Crystal	Symmetry	Method	Cell volume V (56 atoms) [Å³]
cubic ordered Mg2Sn0.5Si0.5O4	F-43m	rigid-ion Morse (force field)	603.1